{"formula": "paratellurite (TeO₂)", "case": "Sn_Te center", "xc": "HSE06", "remark": "further charges may be stable", "emission width at 300 K (hole capture at charge -1) [eV]": 0.68}